{"compound": "Pr2O2S", "space_group": "P-3m1", "method": "DFT-r2SCAN", "modulus of elasticity in shear [GPa]": 57.6, "elastic modulus [GPa]": 147, "Poisson coefficient": 0.28, "volumetric mass density [g/cm³]": 5.97, "hydrostatic bulk modulus [GPa]": 111, "AU": 0.09, "expt.": "density = 6.16 g/cm³ (hexagonal)"}
{"compound": "Co8AlSi4", "space_group": "R-3m", "method": "DFT-r2SCAN", "modulus of elasticity in shear [GPa]": 98, "elastic modulus [GPa]": 255}
{"compound": "RbYSe4", "space_group": "P4/nbm", "method": "r²SCAN+rVV10", "modulus of elasticity in shear [GPa]": 24.2, "elastic modulus [GPa]": 60.5, "Poisson coefficient": 0.25, "volumetric mass density [g/cm³]": 4.89, "hydrostatic bulk modulus [GPa]": 38.8, "AU": 1.4}
{"compound": "Sc3IrGa5", "space_group": "P-62m", "method": "DFT-r2SCAN", "modulus of elasticity in shear [GPa]": 70.5, "elastic modulus [GPa]": 174, "Poisson coefficient": 0.24, "volumetric mass density [g/cm³]": 7.18, "hydrostatic bulk modulus [GPa]": 110, "AU": 0.17}